Cr3 P4 Rh1 [Pm]
functional: r²SCAN
magnetisation: 0.32 T
spin polarisation at Fermi level: 58 %

Ba1 Ga2 Mg1 Rh1 [P4/mmm]
functional: r²SCAN
magnetisation: 0.049 T
spin polarisation at Fermi level: -24 %

F6 Mo1 Tl1 [C2/m]
functional: r2SCAN+U
magnetisation: 0.088 T

Fe1 Ni1 Ru1 V1 [Pmmm]
functional: r²SCAN
magnetisation: 0.58 T
spin polarisation at Fermi level: -51 %

As1 Ba2 Bi1 In1 [P2_1/m]
functional: r2SCAN+rVV10
magnetisation: 0.025 T
spin polarisation at Fermi level: -3 %

As4 Cr3 Rh1 [P2/m]
functional: r²SCAN
magnetisation: 0.31 T
spin polarisation at Fermi level: 66 %

Br2 Cu3 O4 Ra2 [I4/mmm]
functional: r²SCAN
magnetisation: 0.042 T
spin polarisation at Fermi level: 51 %

ZrCoIn [P-62m]
functional: r²SCAN
magnetisation: 0.076 T
spin polarisation at Fermi level: -11 %

Co2 Pt1 Zr1 [P4/mmm]
functional: r²SCAN
magnetisation: 0.37 T
spin polarisation at Fermi level: -88 %

C8H10N4NiO6S2 [P-1]
functional: r2SCAN+rVV10
magnetisation: 0.078 T

Mg4 Mn1 O5 [R-3m]
functional: r2SCAN+U
magnetisation: 0.00 T
lead of parallel spins over the best other order: -55 meV per magnetic atom

Br6 K1 Pu1 Rb1 [P-31c]
functional: r2SCAN+rVV10
magnetisation: 0.13 T

SrCa5 [Amm2]
functional: r²SCAN
magnetisation: 0.005 T
spin polarisation at Fermi level: -29 %

NiBrF2 [R-3m]
functional: r2SCAN+U+rVV10
magnetisation: 0.34 T
spin polarisation at Fermi level: 0.0 %

Cr2 I6 V1 [C2/m]
functional: r2SCAN+U+rVV10
magnetisation: 0.43 T

Ir1 Y8 [P-62m]
functional: r²SCAN
magnetisation: 0.084 T
spin polarisation at Fermi level: 12 %

Al2 Fe1 Ti2 [I4_1/amd]
functional: r²SCAN
magnetisation: 0.008 T
spin polarisation at Fermi level: -34 %

Ti2MnCo3 [Cmmm]
functional: r²SCAN
magnetisation: 0.90 T
spin polarisation at Fermi level: 61 %

Cs1 Hg1 Np1 S3 [Cmcm]
functional: r2SCAN+rVV10
magnetisation: 0.27 T

NH4Fe(HCO2)Cl2 [C2/c]
functional: r2SCAN+U+rVV10
magnetisation: 0.33 T

Ag1 Mn4 Se8 Zn1 [F-43m]
functional: r²SCAN
magnetisation: 0.57 T
spin polarisation at Fermi level: 100 %

Cs3MnF6 [I4/mmm]
functional: r2SCAN+U
magnetisation: 0.22 T

O4 Pu3 Te1 [P4/mmm]
functional: r²SCAN
magnetisation: 1.16 T
spin polarisation at Fermi level: 100 %

Co2NiGaN [P4/mmm]
functional: r²SCAN
magnetisation: 0.48 T
spin polarisation at Fermi level: -51 %

CdInPuCl6 [P-31c]
functional: r2SCAN+U
magnetisation: 0.20 T

Al3 Hf3 Ru1 Si2 [P-62m]
functional: r²SCAN
magnetisation: 0.021 T
spin polarisation at Fermi level: -4 %

antiperovskite Co3PdN
functional: r²SCAN
magnetisation: 1.21 T
spin polarisation at Fermi level: -82 %

C24H38N4NiO4P2S4 [P-1]
functional: r2SCAN+rVV10
magnetisation: 0.029 T

Al1 Fe3 [Pm-3n]
functional: r²SCAN
magnetisation: 1.73 T
spin polarisation at Fermi level: -29 %
measured: Al1 Fe3 (Fm-3m): saturation magnetisation = 1.1 T (293 K)

Nb6RhSb [Pm-3]
functional: r²SCAN
magnetisation: 0.075 T
spin polarisation at Fermi level: 11 %

Ga2 Sn1 Sr8 [C2/m]
functional: r²SCAN
magnetisation: 0.053 T
spin polarisation at Fermi level: 90 %

Ag1 F6 Ir1 Na1 [P-31c]
functional: r²SCAN
magnetisation: 0.088 T